{"compound": "amorphous Ti-Nb-Bi-Si-O (cation ratio Ti:Nb:Bi:Si = 58:23:14:5)", "method": "r2SCAN+rVV10", "remark": "a learned potential made the glass; this method failed its lab check; its conductivities tend to be low", "thermal conductivity (Allen-Feldman, 100 K) [W/mK]": 0.429, "thermal conductivity (Allen-Feldman, 150 K) [W/mK]": 0.618, "thermal conductivity (Allen-Feldman, 200 K) [W/mK]": 0.757, "thermal conductivity (Allen-Feldman, 250 K) [W/mK]": 0.857, "thermal conductivity (Allen-Feldman, 400 K) [W/mK]": 1.02, "thermal conductivity (Allen-Feldman, 500 K) [W/mK]": 1.08}
{"compound": "rock-salt HgSe", "space_group": "Fm-3m", "method": "PBEsol+D3(BJ)", "density of states within about 0.2 eV of the Fermi energy [states/eV per atom]": 0.493, "average Fermi velocity [10⁵ m/s]": 7.343}
{"compound": "NaAc2InS5", "space_group": "Cmc2_1", "method": "r2SCAN", "minimum In–S interatomic distance [Å]": 2.46, "minimum Na–S interatomic distance [Å]": 2.73, "minimum Ac–S interatomic distance [Å]": 2.94}
{"compound": "ordered Cd0.25Hg0.5Zn0.25Te", "space_group": "R3m", "method": "PET-OMat-S (machine-learned potential)", "atomic volume [Å3/atom]": 35}
{"compound": "Pd12Al3Sb", "space_group": "P4/mmm", "method": "r2SCAN", "real dielectric function ε_1(633 nm)": -4.1, "ε_2 at 633 nm": 29}
{"compound": "ZrCo5B2", "space_group": "Immm", "method": "r2SCAN", "unscreened Drude ħω_p [eV]": 3.53, "lowest bare plasma energy over all polarisations [eV]": 2.96, "lowest plasmon energy ħω_pl [eV]": 19.59, "localised surface plasmon Q factor (−ε_1/ε_2) for 633 nm light": 0.00, "α_s (opaque sample) [%]": 38, "VLT (10 nm film) [%]": 18}
{"compound": "TaB2(0001) (P6/mmm) deposited on CuScO2(11-22) (P6_3/mmc)", "method": "r2SCAN+rVV10 with HSE06 band edges", "remark": "this method failed a lab check: a barrier's change between two metals on one substrate", "n-type Schottky barrier [eV]": 1.54, "p-type Schottky barrier [eV]": 2.11}
{"compound": "In on Ga2AsSb(110)", "method": "r2SCAN with HSE06 band edges", "remark": "this method failed a lab check: a barrier's change between two contacts on one III–V crystal; this method failed a lab check: a barrier's change between two nitrides or other such compounds on Si or Ge", "n-type Schottky barrier [eV]": 0.332, "p-type Schottky barrier [eV]": 0.0798}
{"compound": "Ti2CuSi4", "space_group": "Cmcm", "method": "r2SCAN+DMFT at 600 K with a fixed double counting, paramagnetic", "gap in the paramagnetic DMFT spectral function [eV]": 0.0, "DMFT mass enhancement 1/Z": 1.10, "DMFT-calculated electronic heat capacity coefficient per f.u. [mJ/(mol K²)]": 4.9, "maximum instantaneous local moment along a single axis (DMFT) [μ_B]": 1.63, "maximum single-axis long-lived local moment of the paramagnetic phase from DMFT [μ_B]": 0.10}
{"compound": "LaRh2GeSi", "space_group": "I4mm", "method": "r2SCAN", "interband imaginary permittivity ε″ at 0.5 eV": 39, "interband imaginary permittivity ε″ at 0.75 eV": 31, "interband imaginary permittivity ε″ at 1 eV": 27, "interband imaginary permittivity ε″ at 1.25 eV": 21, "interband imaginary permittivity ε″ at 1.5 eV": 17, "interband imaginary permittivity ε″ at 2 eV": 16}
{"compound": "La6NiGe2", "space_group": "P-62m", "method": "r2SCAN", "atomic volume [Å3/atom]": 28}
{"compound": "Th2Ge2SiTe", "space_group": "Cmm2", "method": "r2SCAN", "ρ_calc [g/cm³]": 8.55, "energy relative to competing phases [meV per atom]": 12, "cohesive energy E_c [eV per atom]": 5.31, "density of states at the Fermi energy [per eV per atom]": 0.29}